Simulation summary

| formula | space group | theory | ΔE_Stokes(Ce³⁺) [eV] |
|---|---|---|---|
| BaSiN₂ | Cmce | r2SCAN+U ΔSCF | 0.73 |